{"compound": "Ni5GeO4(BO3)2", "space_group": "C2/c", "method": "a test of r2SCAN+U's magnetic order (no splitting calculated)", "mean AM spin splitting at the HSE06 level [eV]": 0.000}